DFT results

[r2SCAN with HSE06 band edges] CuScHfS4 in Imma, V on Hf's site, in the growth that favours it most: formation energy with Fermi level at valence band top (charge -1) = 1.13 eV, formation energy with Fermi level at valence band top (charge -2) = 2.22 eV
[r2SCAN+rVV10 with HSE06 band edges] CsNaTe in P4/nmm, interstitial H (H(i)), at the allowed chemical potentials that minimize its formation energy: formation energy with Fermi level at valence band top (charge +1) = 0.65 eV, formation energy with Fermi level at valence band top (charge 0) = 2.52 eV, formation energy with Fermi level at valence band top (charge -1) = 3.60 eV
[r2SCAN+rVV10 with HSE06 band edges] Er2MgSe4 spinel, Se vacancy defect (Vac(Se)), at the allowed chemical potentials that minimize its formation energy (remark: further charges may be stable): formation energy with Fermi level at valence band top (charge +2) = -1.40 eV, formation energy with Fermi level at valence band top (charge +1) = 0.47 eV, formation energy with Fermi level at valence band top (charge 0) = 2.36 eV
[r2SCAN+rVV10 with HSE06 band edges] Cd2HgTe3 in Cmc21, interstitial Cd (Cd(i)), at the allowed chemical potentials that minimize its formation energy (remark: further charges may be stable): formation energy with Fermi level at valence band top (charge +1) = 0.79 eV
[r2SCAN+rVV10 with HSE06 band edges] 1T-S2Zr, interstitial H (H(i)), at the allowed chemical potentials that minimize its formation energy (remark: further charges may be stable): formation energy with Fermi level at valence band top (charge +1) = -0.05 eV, formation energy with Fermi level at valence band top (charge -1) = 3.07 eV
[r2SCAN+rVV10 with HSE06 band edges] AgAlCd2Te4 in I-42m, In at the Cd position (In(Cd)), at the allowed chemical potentials that minimize its formation energy: formation energy with Fermi level at valence band top (charge +1) = -0.56 eV, formation energy with Fermi level at valence band top (charge -1) = 2.64 eV
[r2SCAN with HSE06 band edges] BBa2FN2 in Pnma, C at the N position (C(N)), growth environment most conducive to this defect, lattice site 4c (0.31, 0.25, 0.74): formation energy with Fermi level at valence band top (charge 0) = 1.59 eV, formation energy with Fermi level at valence band top (charge -1) = 3.26 eV
[r2SCAN with HSE06 band edges] paralstonite Ba0.5Ca0.5CO3, N at the O position (N(O)), at (0.19, 0.51, 0.64), Wyckoff 6g, synthesis conditions most conducive to this defect (remark: further charges may be stable): formation energy with Fermi level at valence band top (charge 0) = 2.69 eV, formation energy with Fermi level at valence band top (charge -1) = 5.36 eV